Simulation summary

Formula	Space group	Theory	Remark	Hole mass (harmonic mean over directions) [m_e]
ordered Ta₁.₅Nb₀.₅S₅	P1, no. 1	PBEsol	doubtful: the gap is so narrow that the bands may be inverted	0.234